Formula & Symmetry & Theory & Remark & Result \\
\hline
Sc2TaFe & Imm2 & PBEsol & - & conventional cell volume (8 atoms) 140.5 Å³ \\
MgAg4Sn & F-43m & PBEsol & - & conventional cell volume (24 atoms) 456.9 Å³ \\
CdGeN2 (cadmium germanium nitride) & I-42d & r2SCAN & - & conventional cell volume 208.8 Å³; number of atoms in the cell 16 \\
ScTe4 & P4/mcc & r²SCAN+rVV10 & - & conventional cell volume (Z = 2) 311.9 Å³ \\
MoPt & Amm2 & OFR2 & - & conventional cell volume 180.7 Å³; number of formula units Z 6; volume per atom 15.05 Å³ \\
Ag3AuIn4Sn4 & P-43m & MACE-MPA-0 (machine-learned potential) & - & conventional cell volume 308.3 Å³; number of formula units Z 1 \\
RbAlIn2I6 & R3 & HISS & - & conventional cell volume (hexagonal axes, 30 atoms) 1348 Å³; volume per atom 44.93 Å³ \\
ZrTi5AgIn & Pmm2 & PBEsol & - & conventional cell volume 140.1 Å³; number of formula units Z 1; volume per atom 17.51 Å³ \\
Li3Ag3PbBr8 & R3m & r²SCAN+rVV10 & - & conventional cell volume (hexagonal axes, Z = 6) 2190 Å³; volume per atom 24.33 Å³ \\
zinc-blende gallium antimonide & - & MACE-MPA-0+D3(BJ) (machine-learned potential) & - & conventional cell volume (8 atoms) 229.8 Å³ \\
W2Se3S & Pm & r²SCAN+D3(BJ) & - & conventional cell volume 119.7 Å³; number of atoms in the cell 6 \\
NaScCdCl6 & P3 & r²SCAN+SOC & - & conventional cell volume (Z = 1) 197.2 Å³ \\
PbFCl-type barium hydride bromide & - & MACE-MPA-0 (machine-learned potential) & - & conventional cell volume (6 atoms) 153.9 Å³; volume per atom 25.65 Å³ \\
NaSnBr3 (sodium tin bromide) & Cmc21 & r²SCAN+rVV10 & - & conventional cell volume (20 atoms) 631.7 Å³; volume per atom 31.58 Å³ \\
SrAu4Sb2 & R-3m & r2SCAN & - & conventional cell volume (hexagonal axes) 496.9 Å³; number of formula units Z 3 \\
Al2In & Pmmn & PBEsol & - & conventional cell volume 118.5 Å³; number of atoms in the cell 6 \\
Ti6MoCo5 & Immm & EAM (force field) & - & conventional cell volume (24 atoms) 353.8 Å³ \\
NbS2Br2 & P-1 & r²SCAN+D4 & - & conventional cell volume 248.9 Å³; number of atoms in the cell 10 \\
Ba6Ge2I3Cl & C2/m & r²SCAN+rVV10 & - & conventional cell volume 992.6 Å³; number of formula units Z 2; volume per atom 41.36 Å³ \\
RuInSe4 & P21/c & MACE-MPA-0 (machine-learned potential) & doubtful: it relaxed to a cell whose proportions differ from the given one's by over 8% & conventional cell volume (12 atoms) 266.8 Å³ \\
Y3LuO6 & Cm & PBE & - & conventional cell volume (Z = 2) 269.8 Å³ \\
Mg8Pd2Ag4SnSi & C2/m & PBEsol & - & conventional cell volume 565.6 Å³; number of formula units Z 2 \\
Lu2C & R-3m & r2SCAN & - & conventional cell volume (hexagonal axes, Z = 3) 185.0 Å³ \\
MgAl2Ge2 & P-3m1 & optB86b-vdW & - & conventional cell volume 99.10 Å³; number of atoms in the cell 5 \\